Computed values

K$_{3}$PaS$_{8}$ [I$\bar{4}$2m] was studied in r²SCAN+rVV10, where its energy above hull equals 0.0 meV/atom, its cohesive energy equals 4.03 eV/atom, its density equals 3.09 g/cm³ and its formation energy with spin-orbit coupling equals -1.178 eV/atom.